r²SCAN+rVV10 gives the strontium bismuth oxide SrBi₂O₄ (C2/m) a density of 7.59 g/cm³, an energy above competing phases of -23 meV/atom and a cohesive energy of 4.51 eV/atom. In the lab, it shows a density of 7.392 g/cm³ (from XRD lattice parameters). r²SCAN+rVV10 predicts that amorphous Ge28Si8Te64 (remark: a learned potential made the glass) has a density of 5.148 g/cm³, a Young's modulus of 21.498 GPa, a mean coordination of 2.740, a mean bond length of 2.636 Å and a formation energy of 0.047 eV/atom. r2SCAN gives the Ta-Ru compound TaRu (Cmcm) a density of 14.55 g/cm³, a mean distance to the nearest neighbour of 2.521 Å, a lattice constant a of 3.035 Å, a lattice constant b of 9.758 Å, a lattice constant c of 4.346 Å and a mean distance from the Ru site to its 11 nearest neighbours of 2.790 Å. As measured, TaRu (L1_0, P4/mmm) has a density of 14.83 g/cm³. r2SCAN gives Sc₄Zr₂Cu₈Be₁₂Zn₃ (I4/mmm) a density of 5.40 g/cm³, an energy above competing phases of 18 meV/atom, a cohesive energy of 4.01 eV/atom and a states at Fermi level of 0.34 per eV per atom. r2SCAN predicts that amorphous W80Si20 (remark: a learned potential made the glass) has a density of 16.3 g/cm³. r²SCAN+rVV10 predicts that the lithium barium nitride LiBaN (P4/nmm) has a density of 4.43 g/cm³, an energy above competing phases of 162 meV/atom and a cohesive energy of 3.30 eV/atom. r2SCAN gives CdAlAsSe (P3m1) a density of 4.79 g/cm³, an energy above competing phases of 18 meV/atom and a cohesive energy of 3.19 eV/atom. r2SCAN gives the hafnium silicide HfSi₆ (Cmcm) a density of 4.42 g/cm³, an energy above competing phases of 152 meV/atom, a cohesive energy of 5.00 eV/atom and a states at Fermi level of 0.19 per eV per atom. r²SCAN+rVV10 gives glassy GeSiTeSe (atomic ratio Ge:Si:Te:Se = 27:42:5:26) (remark: a learned potential made the glass) a density of 3.93 g/cm³. r2SCAN predicts that the lutetium zirconium oxide Lu₂Zr₂O₇ (P1̄) (spin polarization neglected) has a density of 6.63 g/cm³ and a cohesive energy of 7.35 eV/atom. r2SCAN predicts that Sr2In7Ga (P-4m2) has a density of 6.14 g/cm³. r2SCAN gives the Ru-In-Pb compound RuInPb (Imma) a density of 10.40 g/cm³, a mean distance to the nearest neighbour of 2.801 Å, a lattice constant a of 6.277 Å, a lattice constant b of 6.585 Å, a lattice constant c of 6.539 Å and a mean distance from In to its 10 nearest neighbours of 3.061 Å. r²SCAN+rVV10 gives the europium copper antimonide EuCuSb (P6₃/mmc) a density of 7.74 g/cm³, an energy above competing phases of -46 meV/atom, a cohesive energy of 3.95 eV/atom and a states at Fermi level of 0.29 per eV per atom. PBEsol predicts that Zr5TiGeN2Te (Pmmn) has a density of 7.33 g/cm³, an energy above competing phases of 36 meV/atom and a states at Fermi level of 0.41 per eV per atom. r²SCAN+rVV10 gives Er2CdS4 (Fd-3m) a density of 5.57 g/cm³ and an energy above competing phases of -8 meV/atom. Experiment gives it a density of 5.47 g/cm³ (spinel, calculated from lattice parameter). r2SCAN gives Re₅CN₂ (P6₃/mmc) a density of 18.26 g/cm³, a cohesive energy of 6.83 eV/atom and a states at Fermi level of 0.328 per eV per atom. r2SCAN predicts that the La-Pd-Au compound La₅Pd₂Au (I4/mcm) has a density of 8.07 g/cm³. r²SCAN+U gives ZrTiVO6 (Pca21) a density of 5.06 g/cm³. r2SCAN gives Ba₅In₂Al₂IrO₁₃Cl (P6₃/mmc) a density of 6.19 g/cm³. r²SCAN+rVV10 predicts that the copper zinc sulfide Cu₂Zn₃S₄ (P3m1) (spin polarization neglected) has a density of 4.68 g/cm³, a cohesive energy of 3.54 eV/atom and a states at Fermi level of 0.028 per eV per atom. r2SCAN gives the sodium thallium oxide NaTlO (P6₃mc) a density of 6.72 g/cm³, an energy above competing phases of 15 meV/atom and a cohesive energy of 3.06 eV/atom. r2SCAN predicts that the barium tin ruthenium oxide BaSnRuO₆ (P3̄1c) (remark: elastically unstable) has a density of 5.36 g/cm³. PBEsol gives the Co-Pd compound Co₂Pd₃ (C2/m) a density of 11.06 g/cm³, a mean distance to the nearest neighbour of 2.590 Å, a lattice constant a of 8.395 Å, a lattice constant b of 3.717 Å, a lattice constant c of 5.927 Å and a β of the conventional cell of 134.8 °. r²SCAN+rVV10 predicts that amorphous Ga23Sb7Te70 (remark: a learned potential made the glass) has a density of 5.53 g/cm³.